MgBe2As2 (P-3m1), holes by r2SCAN + spin-orbit coupling (remark: The undoped crystal's own electrons and holes change the coefficient by 10 μV/K or more up to 10¹⁸ per cm³ at 900 K, and the second set's often at heavier doping and lower temperature too. Those values hang on the gap, and on giving electrons and holes the same relaxation time. r2SCAN usually makes a gap too narrow. HSE06 gives these bands a gap of 0.84 eV) -> S at carrier concentration 1e+18 cm⁻³ and T = 900 K 319 uV/K, S at carrier concentration 1e+19 cm⁻³ and T = 900 K 400 uV/K, S at carrier concentration 1e+20 cm⁻³ and T = 900 K 226 uV/K, S at carrier concentration 1e+21 cm⁻³ and T = 900 K 94 uV/K
Al9La3Zn2 (Immm) by r²SCAN -> ω_p 3.59 eV, square root of the mean-square Fermi velocity 6.05 ×10⁵ m/s, ρ_0 × λ 25.3 ×10⁻¹⁶ Ω m², minimum unscreened plasma frequency 3.40 eV, highest plasma frequency ω_p in any direction 3.88 eV, best-axis ρλ 23.3 ×10⁻¹⁶ Ω m²
AgInW2O8 (P2/c), neutral W vacancy, W-rich by r²SCAN -> formation energy without structural relaxation 17.60 eV
HoRbSe4Si (P2_1/m) by r2SCAN+rVV10 -> distance between the nearest silicon and selenium atoms 2.24 Å, distance between the nearest holmium and selenium atoms 2.84 Å, distance between the nearest rubidium and selenium atoms 3.32 Å
BiSb3Te6 (R3m), negative charge carriers (e⁻) by HSE06 + spin-orbit coupling -> S at carrier concentration 1e+18 cm⁻³ and T = 300 K -92 uV/K, S at carrier concentration 1e+19 cm⁻³ and T = 300 K -143 uV/K, S at carrier concentration 1e+20 cm⁻³ and T = 300 K -52 uV/K
GeLiSbTe3 (P3m1) by r2SCAN+rVV10 -> formation energy of the most stable exchange antisite pair -0.11 eV
Ag3Br2S2 (C2/m) by r²SCAN -> average Bader volume of Ag 19.6 Å3, average Bader volume of S 21.5 Å3, average Bader volume of Br 29.1 Å3
BaCa2Sn2Zn2 (R-3m) by r²SCAN -> ε_2 at 3 eV excluding the intraband (Drude) term 17, ε_2 at 5 eV excluding the intraband (Drude) term 4.5
film of CsCl-type ThTe (110) on monoclinic Zn2V2O7 (021) by r2SCAN+rVV10 -> minimum distance across the interface d_min 2.12 Å, potential step due to the interface dipole -2.91 eV
CsBiMgBr6 (P312) by r2SCAN+rVV10 -> B/G ratio 2.98, longitudinal elastic wave velocity (v_l) 2.31 km s⁻¹, shear wave velocity 1.11 km s⁻¹, average sound speed v_avg 1.25 km s⁻¹, characteristic Debye temperature Θ 110 K, minimal lattice thermal conductivity (k_min) 0.22 W/m-K
AsGaSr2Te5 (Cmc2_1) by r2SCAN+rVV10 -> per-atom electron population of the occupied Ga(4s) states 1.2, barycentre of the filled part of the Ga 4s band referenced to the valence band edge E_v -6.94 eV, per-atom electron population of the occupied Ga(4p) states 1.9, barycentre of the filled part of the Ga 4p band referenced to the valence band edge E_v -4.83 eV, per-atom electron population of the occupied As(4s) states 1.9, barycentre of the filled part of the As 4s band referenced to the valence band edge E_v -10.38 eV
Nb10O19SiSr (P6_3) by r²SCAN -> electron effective mass in the ab plane 12 m₀, m_e* along c 6.5 m₀
Cs2PSe5(001) surface (P-1), Se-terminated, with Cs beneath by r2SCAN+rVV10 -> outward relaxation of surface Se atoms relative to the slab center -0.07 Å
NiRh4Ir (Cmc21) by r²SCAN -> D(E_F) 1.25 per eV per atom
SrPd4CuSn2 (R-3m) by r²SCAN -> spectral width of the indefinite-permittivity range 0.00 eV, avg. Im ε_inter for λ from 800 to 2500 nm 21
Au3InMg2 (P4/mmm) by r²SCAN -> single-crystal elastic constant C11 95.6 GPa, single-crystal elastic constant C12 79.1 GPa, single-crystal elastic constant C13 82.7 GPa, single-crystal elastic constant C33 100 GPa, single-crystal elastic constant C44 10.1 GPa, single-crystal elastic constant C66 31.1 GPa